{"compound": "AgZnBi", "space_group": "C2/m", "system": "biaxial ε∥ = +2.4%, (010) plane", "method": "DFT (r2SCAN)", "longest distance from Bi to its first shell of neighbours [Å]": 4.024, "strain normal to the (010) plane [%]": -1.749}